Calculated properties

Nb3Te2 (space group I4/mmm) by optB86b-vdW → E$_{exf}$ 30.7 meV/Å²
BrGaS (space group Pca2$_1$) by r2SCAN+rVV10 → E$_{exf}$ 12.8 meV/Å², energy per atom required to isolate a layer from the bulk 41 meV/atom, single-layer ionization energy (IE) 7.53 eV, monolayer EA 3.90 eV, out-of-plane distance between a layer's outermost nuclei 5.94 Å
titanium tritelluride (TiTe$_3$) (space group P2$_1$/m) by r2SCAN+rVV10 → E$_{exf}$ 25.34 meV/Å²
MoTe$_6$V$_2$ (space group C2/m) by r2SCAN+rVV10 → E$_{exf}$ 24.0 meV/Å², energy per atom required to isolate a layer from the bulk 94 meV/atom, monolayer density of states at the Fermi level 0.44 per eV per atom, work function W of the 2D sheet 5.00 eV, out-of-plane distance between a layer's outermost nuclei 3.67 Å
Br$_4$CaGe (space group C2) by r2SCAN+rVV10 → E$_{exf}$ 11.0 meV/Å², energy per atom required to isolate a layer from the bulk 54 meV/atom, single-layer ionization energy (IE) 6.79 eV, monolayer EA 3.48 eV
Bi$_2$OSe$_2$ (space group P4/nmm) by r2SCAN+D3 → E$_{exf}$ 35.6 meV/Å²
La3P2 (space group P-3m1) by r2SCAN+rVV10 → E$_{exf}$ 73.9 meV/Å², energy per atom required to isolate a layer from the bulk 227 meV/atom, exfoliation energy from a more stable stacking 75.0 meV/Å², monolayer density of states at the Fermi level 0.82 per eV per atom, work function W of the 2D sheet 3.22 eV
manganese disulfide (MnS$_2$) (space group C2/m) by r2SCAN+rVV10 → E$_{exf}$ 19.1 meV/Å², energy per atom required to isolate a layer from the bulk 61 meV/atom, exfoliation energy from a more stable stacking 19.5 meV/Å², single-layer ionization energy (IE) 5.95 eV, monolayer EA 5.32 eV
Sr2NiCu (space group P63/mmc) by r2SCAN+rVV10 → E$_{exf}$ 47.4 meV/Å², energy per atom required to isolate a layer from the bulk 178 meV/atom, exfoliation energy from a more stable stacking 47.7 meV/Å², monolayer density of states at the Fermi level 0.66 per eV per atom, work function W of the 2D sheet 2.84 eV
MnSb$_2$Se$_4$ (space group C2/m) by r2SCAN+rVV10 → E$_{exf}$ 24.3 meV/Å², exfoliation energy without dispersion correction 8.81 meV/Å²
Ca2Bi2Se5 (space group P-3m1) by r2SCAN+rVV10 → E$_{exf}$ 18.0 meV/Å², energy per atom required to isolate a layer from the bulk 30 meV/atom, single-layer ionization energy (IE) 6.33 eV
BiBrCu$_3$O$_8$Se$_2$ (space group Pmmn) by r2SCAN+rVV10 → E$_{exf}$ 43.4 meV/Å², energy per atom required to isolate a layer from the bulk 88 meV/atom, single-layer ionization energy (IE) 5.22 eV
Br$_2$ErGeHo (space group P3m1) by r2SCAN+rVV10 (remark: 4f levels left out) → E$_{exf}$ 13.4 meV/Å², energy per atom required to isolate a layer from the bulk 38 meV/atom, vacuum level difference between the two sides of the monolayer 0.03 eV, out-of-plane distance between a layer's outermost nuclei 6.62 Å
I$_4$MgTi (space group P2/m) by r2SCAN+U+rVV10 → E$_{exf}$ 12.1 meV/Å², energy per atom required to isolate a layer from the bulk 61 meV/atom, single-layer ionization energy (IE) 5.37 eV
nickel phosphorus triselenide (NiPSe$_3$) (space group R$\bar{3}$) by r2SCAN+rVV10 → E$_{exf}$ 17.9 meV/Å², energy per atom required to isolate a layer from the bulk 59 meV/atom, single-layer ionization energy (IE) 5.79 eV, monolayer EA 4.37 eV
P$_2$S$_6$Si (space group R3) by r2SCAN+rVV10 → E$_{exf}$ 17.4 meV/Å², energy per atom required to isolate a layer from the bulk 57 meV/atom, single-layer ionization energy (IE) 6.40 eV, monolayer EA 4.20 eV